Within HSE06 hybrid DFT, C on P's site next to a vacancy of In in zinc-blende InP (F-43m) (remark: C_P–v_In(0) can rearrange into a lower defect; C_P–v_In can rearrange into a lower defect) is found to have a spin magnetic moment in the 0 charge state of 0 μ_B.
F on O's site next to Hf on Al's site in alpha-Al2O3 (R-3c) was studied in HSE06 hybrid DFT (remark: some electrons of F_O–Hf_Al(-3) may be the host's own), where its spin magnetic moment in the -3 charge state equals 1 μ_B.